Within SCAN, Al3Ga3As4Sb2 (space group Cm) is found to have a hole effective mass (harmonic mean over directions) of 0.128 mₑ.